First-principles data

r²SCAN gives MoTcB4 (space group Pmmn, #59) a bulk modulus B_0 of 307 GPa. r²SCAN predicts that SrAgSi2 (space group Cmcm, #63) has a bulk modulus B_0 of 70 GPa. r2SCAN+rVV10 predicts that Ba5GeBi2 (space group Pnma, #62) has a bulk modulus B_0 of 25 GPa. r²SCAN gives MnCo4Al3 (space group Pmmm) a bulk modulus B_0 of 171 GPa. r²SCAN gives Zr2CuAu (space group P4mm, #99) a bulk modulus B_0 of 131 GPa. r²SCAN predicts that Mn4Co5Ga (space group P4/mmm) has a bulk modulus B_0 of 191 GPa. PET-OMAD-S (machine-learned potential) predicts that MgNb2B6 (space group P6/mmm, #191) has a bulk modulus B_0 of 221 GPa. r²SCAN gives Zr2Cu2Si2AsP (space group P4mm) a bulk modulus B_0 of 139 GPa. r²SCAN gives Zr3Cu2Zn (space group P4/mmm, #123) a bulk modulus B_0 of 117 GPa. r²SCAN gives Ba3Pd2Pt7 (space group R-3m, #166) a bulk modulus B_0 of 128 GPa. r2SCAN+rVV10 gives BiAsO3 (space group P21/c, #14) a bulk modulus B_0 of 38 GPa. r²SCAN gives Pb4SSe3 (space group P4/mmm, #123) a bulk modulus B_0 of 53 GPa. r2SCAN+rVV10 predicts that Be4PoSe3 (space group Pm, #6) has a bulk modulus B_0 of 72 GPa. Measurements on EuF2 (Fm-3m) find a bulk modulus of 64.4 GPa (fluorite, 300 K, adiabatic, ultrasonic pulse). r²SCAN predicts that fluorite EuF2 has a bulk modulus B_0 of 77 GPa. r²SCAN predicts that Fe2Co3 (space group R-3m, #166) has a bulk modulus B_0 of 199 GPa. r²SCAN gives LiLuScTaO6 (space group R3) a bulk modulus B_0 of 136 GPa.